Simulation summary

crystal & symmetry & functional & result \\
\hline
Ga3Al2As3P2 & Cm & GFN1-xTB (tight binding) & unit cell volume 450.2 Å³; number of formula units Z 2 \\
AgAuRe₂O₈ & I4̄ & DFT (PBEsol) & volume of the conventional unit cell 323.6 Å³; number of formula units Z 2 \\
Ta₈Pt & I4/mmm & r2SCAN meta-GGA & volume of the conventional unit cell (18 atoms) 316.8 Å³ \\
ZrTiCuIn & P4mm & DFT (PBEsol) & volume of the conventional unit cell (4 atoms) 69.99 Å³ \\
europium dicarbide & C2/c & PET-OMat-S (machine-learned potential) & unit cell volume (Z = 4) 201.4 Å³; volume per atom 16.79 Å³ \\
tellurium diiodide & P4₂/mnm & r2SCAN+D3(BJ) & unit cell volume 294.2 Å³; number of formula units Z 2 \\
La₂ScAlO₆ & P4/mmm & CHGNet 0.3.0 (machine-learned potential) & conventional cell volume (Z = 1) 123.6 Å³ \\
Mn₆Au₂Sn & P4/mmm & r2SCAN meta-GGA & cell volume V (Z = 2) 298.3 Å³ \\
TlNiAlF6 & P312 & optB88-vdW & unit cell volume (9 atoms) 138.8 Å³; volume per atom 15.42 Å³ \\
KBiGe₂P₄ & I4̄ & DFT (PBE) & cell volume V 394.2 Å³; number of atoms in the cell 16; volume per atom 24.64 Å³ \\
Na₂PtSe₃ & C2/m & r2SCAN meta-GGA & unit cell volume 532.1 Å³; number of atoms in the cell 24 \\
Sr3Zr2HfO9 & P4/mmm & r2SCAN meta-GGA & conventional cell volume 212.2 Å³; number of atoms in the cell 15 \\
dititanium carbide & P3̄m1 & r2SCAN meta-GGA & unit-cell volume (Z = 1) 39.84 Å³ \\
InAl₄P₂N₃ & R3m & DFT (PBEsol) & unit-cell volume (hexagonal axes) 450.1 Å³; number of atoms in the cell 30 \\
Co₂PdPt & P4/mmm & r2SCAN meta-GGA & cell volume V 53.36 Å³; number of formula units Z 1 \\
CuGe₄Se₅ & Immm & SevenNet-l3i5 (machine-learned potential) & unit-cell volume (Z = 2) 430.0 Å³ \\